Calculated properties

Formula; Symmetry; Method; Result
Ca2SnCl6; R-3; r2SCAN+rVV10; conventional cell volume (hexagonal axes, 27 atoms) 761.7 Å³
Ti₂Te₃; R-3, rhombohedral; r2SCAN+rVV10; "volume of the unit cell (hexagonal axes, 30 atoms) 753.9 Å³; volume per atom 25.13 Å³"
NaRhSe₂; R-3m, rhombohedral; DFT-LDA; conventional cell volume (hexagonal axes, Z = 3) 233.3 Å³
Ca3HfTi2Ir3Ga3; Imm2; HSE; "cell volume V 406.0 Å³; number of atoms in the cell 24; volume per atom 16.92 Å³"
bismuth arsenide; P6₃mc, hexagonal; revPBE; unit-cell volume (Z = 2) 146.2 Å³
MoNiSi; F-43m, cubic; GGA-PBE; "unit cell volume (Z = 4) 175.7 Å³; volume per atom 14.64 Å³"
Tl₂Bi₂Se₅; P-3m1, trigonal; r2SCAN+rVV10; "volume of the unit cell 252.3 Å³; number of atoms in the cell 9"
Hf₄Ni₇PdSn₄; P-43m, cubic; HSE; "cell volume V 247.4 Å³; number of atoms in the cell 16"
Pt₂InSn; P-6m2, hexagonal; r²SCAN; "cell volume V (4 atoms) 81.12 Å³; volume per atom 20.28 Å³"
CrSbSe₄; P2/m, monoclinic; r2SCAN+rVV10; unit cell volume (Z = 1) 142.2 Å³
BaAgZn₂; R-3m, rhombohedral; r²SCAN; unit cell volume (hexagonal axes, 12 atoms) 307.9 Å³
PbPdTe₂F₂; R-3m, rhombohedral; r²SCAN; unit cell volume (hexagonal axes, 18 atoms) 422.1 Å³
CuBaF₃; Pm-3m, cubic; r²SCAN; unit cell volume (5 atoms) 74.73 Å³
Y2ScIrGa3Ge2; Amm2; r2SCAN+SOC; "unit cell volume 339.4 Å³; number of atoms in the cell 18; volume per atom 18.86 Å³"
spinel Co₂AlO₄; -; GGA-PBE; conventional cell volume (Z = 8) 561.7 Å³
Hg₂GeSe₄; I-4, tetragonal; r2SCAN+rVV10; "volume of the conventional unit cell 369.6 Å³; number of formula units Z 2"
CaCd2ZnO4; Pm; SevenNet-0 (machine-learned potential); "cell volume V (Z = 1) 128.2 Å³; volume per atom 16.02 Å³"
ScCr2Zn; C2; r²SCAN; "conventional cell volume (24 atoms) 414.2 Å³; volume per atom 17.26 Å³"
TlAuS; Cmcm, orthorhombic; r2SCAN+rVV10; unit cell volume (12 atoms) 312.5 Å³
ordered Ta₀.₅Nb₀.₅As₀.₅P₀.₅; Imm2, orthorhombic; GGA-PBE; unit cell volume (8 atoms) 134.5 Å³
ordered Mg₀.₅Hg₀.₅S; P-4m2, tetragonal; PBE+D4; conventional cell volume (4 atoms) 97.71 Å³
K₂Ni(CN)₄; P2₁/c, monoclinic; r²SCAN; "cell volume 427.7 Å³; number of atoms in the cell 22"
CoZnO2; Cm; GGA-PBE; "unit cell volume 97.10 Å³; number of atoms in the cell 8"
Ca₂MgAg₃Zn₄; P-4m2, tetragonal; r²SCAN; "cell volume V 204.3 Å³; number of formula units Z 1"
La5MgZn4; P4/mmm; r²SCAN; "conventional cell volume 274.1 Å³; number of formula units Z 1; volume per atom 27.41 Å³"
lonsdaleite (carbon); P6₃/mmc, hexagonal; r²SCAN; conventional cell volume (4 atoms) 22.62 Å³
hcp In; P63/mmc; r2SCAN+rVV10; conventional cell volume (2 atoms) 51.78 Å³
SiGe7; P-43m; DFT-LDA; "volume of the conventional unit cell 172.0 Å³; number of formula units Z 1"
SrRh₂Sb₂; P4/nmm, tetragonal; GGA-PBEsol; "cell volume 216.0 Å³; number of atoms in the cell 10; volume per atom 21.60 Å³"
tin ditelluride; Fd-3m, cubic; DFT-LDA; unit cell volume (48 atoms) 1419 Å³
C₉H₆Cu₃O₉; P2₁/m, monoclinic; r2SCAN+rVV10; "volume of the conventional unit cell 531.9 Å³; number of formula units Z 2"
CdSc₂Se₄; P-42m, tetragonal; GGA-PBEsol; unit-cell volume (Z = 1) 199.1 Å³